Calculated properties

1. NbRhGe (Pnma): HSE06 + spin-orbit coupling undoped conductivity σ along lattice vector c divided by scattering time τ at 300 K 42 ×10¹⁸ per Ω m s, undoped conductivity σ along lattice vector c divided by scattering time τ at 600 K 44 ×10¹⁸ per Ω m s, undoped conductivity σ along lattice vector c divided by scattering time τ at 900 K 46 ×10¹⁸ per Ω m s
2. C₂₀H₃₄N₂NiO₁₀ (P1̄): r2SCAN+rVV10 opposite-spin valence band edge below the VBM 0.54 eV, fully spin-polarised energy range at the bottom of the conduction band 0.00 eV
3. Ag3 S4 Sb1 (Pmn2₁), electron carriers: HSE06 + spin-orbit coupling Seebeck coefficient at 600 K and a carrier concentration of 1e+18 cm⁻³ -370 μV/K, Seebeck coefficient at 600 K and a carrier concentration of 1e+19 cm⁻³ -185 μV/K, Seebeck coefficient at 600 K and a carrier concentration of 1e+20 cm⁻³ -62 μV/K
4. Hg1 O2 Rb2 (I4/mmm): the RPA on formation and cohesion (on r2SCAN's orbitals) RPA formation energy -1.19 eV per atom